Simulation summary

Q: What does DFT (r2SCAN) give for the interface between a-Ga$_{0.9}$Ti$_{0.1}$O$_{1.55}$ and InAlAs$_2$ (remark: a learned potential made the glass; this method failed its lab check)?
A: The density of the dielectric is 4.865 g/cm^3 and the electronic contribution to the insulator's dielectric constant is 3.555.

Q: What does hybrid DFT (HSE06) give for an Al–Sc defect pair (Al$_{Hf}$–Sc$_{Hf}$) in m-hafnium(IV) oxide?
A: The metastable double acceptor level (2-/1-) above E$_v$ is 1.23 eV and the metastable double acceptor level (2-/1-) below E$_c$ is 4.45 eV.

Task: estimate the r2SCAN with HSE06 band edges result for O-site N in Ga$_3$O$_3$(PO$_4$) (R3m, #160) (site 3a at 0 0 0.82).
Answer: 0–0 transition energy for electron capture starting from charge state 0 3.47 eV, relaxation energy E$_{rel}$ (electron capture, initial charge 0) 1.26 eV, mean phonon energy ħω for electron capture at q = 0 74 meV, HR factor S, lower limit (e⁻ capture, charge state 0) 16.9, classical activation energy for non-radiative electron capture by a centre of charge 0 0.97 eV and E$_{em}$ (radiative e⁻ capture, initial charge 0) 2.21 eV

Q: What does r2SCAN+rVV10 with HSE06 band edges give for cubic sodium chloride (110)/cubic spinel zinc thioaluminate (110)?
A: The valence band offset ΔE$_v$ (positive if lower in the substrate) is -1.41 eV and the conduction band offset ΔE$_c$ (positive if lower in the substrate) is 1.86 eV.

Q: What does r2SCAN+rVV10 give for C$_{10}$H$_9$I$_3$N$_2$ (P-1, #2)?
A: The conduction-band effective mass is 0.42 m_0.

Task: estimate the hybrid DFT (HSE06) result for orthorhombic SrCuO$_2$ (+1% uniaxial strain along [010]).
Answer: volume per atom 14 A^3/atom

Q: What does hybrid DFT (HSE06) give for In$_3$AlPAs$_3$ (Pmm2, #25) (at 4 GPa)?
A: The frequency of the lowest Γ-point optical mode (negative values denote imaginary frequencies) is 45.25 1/cm.

Q: What does DFT (r2SCAN) give for Na$_2$MgCrH$_6$ (P4/mmm, #123)?
A: The interband contribution to ε$_2$ at 0.5 eV is 3.4, the interband contribution to ε$_2$ at 0.75 eV is 1.6, the interband contribution to ε$_2$ at 1 eV is 1.4, the interband contribution to ε$_2$ at 1.25 eV is 1.0, the interband contribution to ε$_2$ at 1.5 eV is 0.92 and the interband contribution to ε$_2$ at 2 eV is 0.41.

Task: estimate the r2SCAN+rVV10 result for the 151Eu Mössbauer spectrum of CH$_3$EuO$_7$S (P4$_1$, #76).
Answer: europium isomer shift referenced to EuF$_3$ 0.4 mm/s

Task: estimate the hybrid DFT (HSE06) result for K$_2$BiPuSe$_4$ (P2/m, #10).
Answer: computed E$_{gap}$ 1.9 eV

Task: estimate the r2SCAN+rVV10 result for Tl$_6$MgI$_2$Br$_6$ (Fm-3m, #225).
Answer: Bader partial charge averaged over Tl sites 0.65 e, Bader partial charge averaged over Mg sites 1.72 e, Bader partial charge averaged over I sites -0.54 e and Bader partial charge averaged over Br sites -0.75 e

Q: What does DFT (r2SCAN) give for the (10-10) surface of NdCuSi (P63/mmc) (ending in half a plane of Nd over CuSi)?
A: The work function is 2.0 eV.

Task: estimate the hybrid DFT (HSE06) result for FeRh$_2$Ga$_3$ (P4/mmm, #123) (on the lattice of FeRh2Al3).
Answer: computed E$_{gap}$ 0.0 eV

Q: What does HSE06 + SOC give for p-type transport in monoclinic Cu$_2$SiS$_3$?
A: The S at carrier concentration 1e+18 cm⁻³ and T = 900 K is 767 μV K⁻¹, the S at carrier concentration 1e+19 cm⁻³ and T = 900 K is 569 μV K⁻¹, the S at carrier concentration 1e+20 cm⁻³ and T = 900 K is 372 μV K⁻¹ and the S at carrier concentration 1e+21 cm⁻³ and T = 900 K is 186 μV K⁻¹.

Q: What does DFT (r2SCAN) give for FeTeS (Pmn2$_1$, #31)?
A: The mean Fe on-site force constant is 222 N/m, the mean Te on-site force constant is 211 N/m and the mean S on-site force constant is 166 N/m.

Task: estimate the DFT (r2SCAN) result for Sc$_6$MgIn (P4/mmm, #123).
Answer: position of the reflectivity dip 480 nm and R at the reflectance dip 39 %

Task: estimate the DFT (r2SCAN) result for Cd$_2$Mn$_3$SSe$_4$ (R3m, #160) (remark: not the ground state).
Answer: volume per atom 26 A^3/atom

Task: estimate the DFT (r2SCAN) result for Ag4Au8In (Pmm2).
Answer: average QTAIM atomic volume of Ag 16.6 Å^3, average QTAIM atomic volume of Au 19.2 Å^3 and average QTAIM atomic volume of In 22.2 Å^3

Task: estimate the r2SCAN+rVV10 with HSE06 band edges result for orthorhombic perovskite sodium magnesium fluoride (010)/hexagonal zinc oxide (11-20).
Answer: valence band offset ΔE$_v$ (positive if lower in the substrate) -3.52 eV and conduction band offset ΔE$_c$ (positive if lower in the substrate) 3.57 eV

Q: What does r2SCAN with HSE06 band edges give for Se on Si's site in La4Si2O7Se3 (I41/amd)?
A: The zero-phonon energy for hole capture at a centre of charge -4 is 1.79 eV, the relaxation energy for hole capture in charge state -4 is 0.85 eV, the vertical emission energy for radiative hole capture by the -4 state is 0.94 eV and the PL band width W(300 K) for hole capture by the -4 state is 0.51 eV.

Q: What does DFT (r2SCAN) give for SrCuGa$_2$Al (I-4m2, #119)?
A: The Bader partial charge averaged over Sr sites is 1.35 e, the Bader partial charge averaged over Cu sites is -0.39 e, the Bader partial charge averaged over Ga sites is -1.09 e and the Bader partial charge averaged over Al sites is 1.22 e.

Task: estimate the DFT (r2SCAN) result for RbAgAc2F8 (Pmmm).
Answer: ΔE$_{hull}$ 67 meV/atom, cohesive energy 5.15 eV/atom, crystallographic density D$_x$ 6.06 g/cm^3 and ΔE$_f$ with SOC -3.667 eV/atom

Q: What does DFT (r2SCAN) give for Zr4Al11Ge (Pmmm)?
A: The electron occupation of the 4d subshell per zirconium atom is 3.5, the occupied Zr 4d band center relative to the Fermi level is -2.53 eV, the electron occupation of the 3p subshell per aluminum atom is 2.1, the occupied Al 3p band center relative to the Fermi level is -3.85 eV, the electron occupation of the 4s subshell per germanium atom is 1.3 and the occupied Ge 4s band center relative to the Fermi level is -9.44 eV.

Task: estimate the DFT (r2SCAN) result for Sc4InC2As (P-6m2).
Answer: ω$_p$ 4.62 eV, root-mean-square Fermi velocity 6.87 ×10⁵ m/s, ρ$_0$ × λ 19.2 ×10⁻¹⁶ Ω m², lowest plasma frequency ω$_p$ 0.13 eV, maximum plasma energy ħω_p 5.66 eV and product of bulk resistivity and mean free path (ρ$_{0λ}$) along the optimal axis 12.8 ×10⁻¹⁶ Ω m²